DFT-r2SCAN gives Ti4Ta4Nb3 (C2/m) an energy above the hull (EAH) of 43 meV atom⁻¹, a cohesive energy per atom of 6.31 eV per atom, a Fermi-level density of states of 1.25 per eV per atom, a bare Sommerfeld coefficient of 32.5 mJ/(mol K²), a density of 10.17 g/cm³ and a ΔE_f with SOC of 0.036 eV per atom.